Computed values

1. Cs₅PtBi₂ (R3̄m): r2SCAN+rVV10 DOS(EF) 0.49 per eV per atom
2. FeSn₃ (Cmce): r2SCAN DOS(EF) 0.41 per eV per atom
3. Hf2CoAl8 (P4/mmm): r2SCAN DOS(EF) 0.29 per eV per atom
4. Y₇Pd₂Se₂ (Imm2): r2SCAN DOS(EF) 0.64 per eV per atom
5. NbNiP (Pnma): r2SCAN DOS(EF) 0.17 per eV per atom
6. Pd2RhTe6 (P-31m): r2SCAN+rVV10 DOS(EF) 0.32 per eV per atom
7. Ac2Ga2S (R-3m): r2SCAN+rVV10 DOS(EF) 0.37 per eV per atom
8. Sc₅CP₂ (Pbam): r2SCAN DOS(EF) 0.58 per eV per atom
9. Ca₂MnIr₂ (Immm): r2SCAN DOS(EF) 0.46 per eV per atom
10. Bi₂RhS₄ (C2/m): r2SCAN DOS(EF) 0.18 per eV per atom
11. CoGa2 (Fddd): r2SCAN DOS(EF) 0.49 per eV per atom
12. SrLaAl (P6₃/mmc): r2SCAN DOS(EF) 0.23 per eV per atom
13. Mn4Fe3Ga2 (P-1): r2SCAN DOS(EF) 0.51 per eV per atom
14. Sc₃HfCu₂ (P4/mmm): r2SCAN DOS(EF) 0.80 per eV per atom
15. NiRh₃Ge₄ (Pm): r2SCAN DOS(EF) 0.30 per eV per atom
16. VWB3 (Cmcm): r2SCAN DOS(EF) 0.36 per eV per atom
17. Sc2Ir5P2 (P4/mmm): r2SCAN DOS(EF) 0.33 per eV per atom
18. Ca₅AuGa₂ (I4/mcm): r2SCAN DOS(EF) 0.68 per eV per atom
19. Sc₃NiRu₂Ga₃ (P6̄2m): r2SCAN DOS(EF) 0.69 per eV per atom
20. Pd₁₂GaSb₃ (P4/mmm): r2SCAN DOS(EF) 0.46 per eV per atom
21. Mo₅GeB₂ (I4/mcm): r2SCAN DOS(EF) 0.60 per eV per atom
22. La5Ti2O12 (C2/m): r2SCAN DOS(EF) 0.42 per eV per atom
23. Mg₂Pd₅In (Pbam): r2SCAN DOS(EF) 0.21 per eV per atom
24. Ca₃Mg₃In₈ (Immm): r2SCAN DOS(EF) 0.31 per eV per atom
25. CaMg₃Pd (Cmmm): r2SCAN DOS(EF) 0.51 per eV per atom
26. Sr4AlBi4 (P42/nmc): r2SCAN+rVV10 DOS(EF) 0.49 per eV per atom
27. LaYSe₂ (R3m): r2SCAN+rVV10 DOS(EF) 0.26 per eV per atom
28. Rh₂Cu₃Zn₃ (Pmmm): r2SCAN DOS(EF) 0.26 per eV per atom
29. Ti₃NiAl₃Si₂ (P6̄2m): r2SCAN DOS(EF) 0.67 per eV per atom
30. Pt₂SnBi (Pmmn): r2SCAN DOS(EF) 0.42 per eV per atom
31. Ti₃Si₄ (Cmcm): r2SCAN DOS(EF) 0.48 per eV per atom
32. Sc₄FeBi (C2/c): r2SCAN DOS(EF) 0.55 per eV per atom